GeSi3 (P-4m2), germanium-site arsenic, optimal growth conditions for forming the defect by r2SCAN with HSE06 band edges => defect formation energy at mid-gap 0.33 eV
CsLa2Ag3S5 (Cmcm) by r2SCAN+rVV10 shifted to the HSE06 gap => refractive index for 589 nm light polarised parallel to the a-axis 2.62, b-axis refractive index at 589 nm 2.57, nc(589 nm) 2.69
Mg2InVN4 (Pmn2_1), mobile holes (h⁺) by r2SCAN + spin-orbit coupling => highest power factor normalised by the relaxation time at 300 K 15 ×10¹⁰ W/(m K² s), highest power factor normalised by the relaxation time at 600 K 27 ×10¹⁰ W/(m K² s), highest power factor normalised by the relaxation time at 900 K 36 ×10¹⁰ W/(m K² s)
CrVO3 (P1) by r2SCAN+U => effective electron mass at 23° to the a* axis 16 m0, me* at 25° from b 28 m0, electron mass 10° off the ab-plane normal 39 m0
cuprostibite (dicopper antimonide) by PBEsol + spin-orbit coupling => ħω_p,a 6.8 eV, ωp (E ∥ c) 5.7 eV
CaCu3Ga2Ru2O12 (Pn-3) by r2SCAN => electron effective mass m* 1.90 m0
Ti2GaN (P6_3/mmc) by PBEsol+DMFT => largest lasting magnetic moment of any d shell in the paramagnetic regime 0.086 Bohr magnetons, instantaneous d-shell moment (maximum over sites) 1.549 Bohr magnetons
burpalite (Na2CaZrSi2O7F2), silicon vacancy, 4e (0.35, 0.62, 0.83) by r2SCAN with HSE06 band edges (remark: further charges may be stable) => PL FWHM (300 K, electron capture, initial charge -3) 0.81 eV
2H-niobium disulfide, +0.75% (0001) biaxial strain by N12 => mean density of states in a window of roughly ±0.2 eV centred on EF 0.957 states/eV per atom
CsGd(CO3)2 (P-1) by r2SCAN => E_form -2.29 eV per atom
Sn2Hg4Se5Te (P3m1) by PBEsol => minimum optical phonon frequency ω_min at the Γ point (imaginary modes negative) 19.84 cm-1
Ba3ThSe5S2 (Imm2), interstitial hydrogen atom, optimal growth conditions for forming the defect by r2SCAN+rVV10 with HSE06 band edges (remark: further charges may be stable) => ΔEf(q = +1) with the Fermi energy at the VBM 0.45 eV, ΔEf(q = -1) with the Fermi energy at the VBM 2.00 eV
Al5C3N (0001) (P6_3/mmc) on top of CdSe (0001)A (P6_3mc) by r2SCAN+rVV10 with HSE06 band edges => valence band discontinuity ΔEv (positive if higher in the film) 0.194 eV, conduction band discontinuity ΔEc (positive if higher in the film) 1.04 eV
Li3GaP2O8 (C2/m) by PBEsol => low-frequency dielectric constant 12.4
W2TiMoSe8 (Pmm2), applied [010]–[100] shear of +0.75% by r2SCAN+rVV10 => minimum optical phonon frequency ω_min at the Γ point (imaginary modes negative) 21.86 cm-1
Cs2Rb3KBr6 (C2/m) by r2SCAN + spin-orbit coupling => valence-band spin splitting 0.00 meV, VB spin-splitting coefficient α 0.00 eV Å, spin splitting ΔCB 0.00 meV, spin-splitting strength α in the conduction band 0.00 eV Å
1T-Nb2CS2 (P-3m1) by r2SCAN => Tc with μ* = 0.10 11 K, Tc with μ* = 0.16 6.7 K
La2NiBi (Pnma) by r2SCAN+rVV10 => E_form -0.79 eV per atom
Tl2PrNdS4 (P2/m) by r2SCAN+rVV10 shifted to the HSE06 gap => n(0) 2.58, electronic part of the relative permittivity (εel) 6.64, refractive index at a wavelength of 589 nm 2.77, long-wavelength Δn 0.022, refractive-index anisotropy at 589 nm 0.030, direct-transition absorption onset at α = 1 × 10⁴ cm⁻¹ 2.97 eV
ThTeSe2 (P2_1/m) by HSE06 => computed direct band gap 1.11 eV, bandgap calculated with spin–orbit coupling (SOC) 0.96 eV
Sr3Sc2Cu2O5Se2 (I4/mmm) by r2SCAN => directional harmonic mean hole mass ⟨1/mh*⟩⁻¹ 0.948 m0
NaRuO2 (C2/m) by r2SCAN (remark: the magnetic order is undecided) => maximum local moment m_max 0.65 Bohr magnetons, magnetization 0.27 T, absolute DOS spin polarization at EF 100 %
hexagonal barium titanate (P6_3/mmc), oxygen-site phosphorus (site 1 of 2), site fraction 1/18 by r2SCAN => ΔE_sub 7.13 eV
ZnBeGe2N4 (I-4) by r2SCAN+rVV10 => highest AO figure of merit for longitudinal acoustic waves 2.04 10⁻¹⁵ s³/kg, Brillouin figure (n⁷p²/ρv)_max 38.0 10⁻⁹ m² s/kg, mean refractive index change per unit pressure -2.69 10⁻³ per GPa, maximum stress-optic coefficient 4.29 per TPa
WCr2, (10-10) surface slab, ~8 Å thick, outermost Cr replaced by V by HISS => computed band-gap energy 0.00 eV
Ta5Te2 (I4/mmm) by r2SCAN+D3(BJ)-ATM => E_form -0.22 eV per atom
LiMnVO4 (Cmcm), calculated at 300 K by r2SCAN+U => phonon thermal conductivity 6.2 W/mK, lattice thermal conductivity without isotope scattering 6.2 W/mK, lattice thermal conductivity κL for 100 nm grains 4.6 W/mK, lattice heat diffusivity 2.2 mm²/s, isochoric volumetric heat capacity 2.75 MJ/(m³ K), heat-capacity-weighted anharmonic linewidth-to-frequency ratio in percent 4.2
Mo2VSi6 (C222), at the lattice parameters of Ti2VSi6 by PBEsol => mean density of states in a window of roughly ±0.2 eV centred on EF 0.319 states/eV per atom
Ba2AsTaO6 (Fm-3m) by PBEsol => E_form -2.57 eV per atom
BaRh2BiSb (P21/m) by r2SCAN => mass density 9.28 g/cc
Ba2V3O8(OH) (P21/m) by r2SCAN+U => upper limit of the phonon spectrum 3330 cm-1, highest LO phonon frequency at Γ 3330 cm-1
Ni2Pt6B (Fm-3m) by r2SCAN => magnitude of the Ni spin magnetic moment with spin-orbit coupling 1.26 Bohr magnetons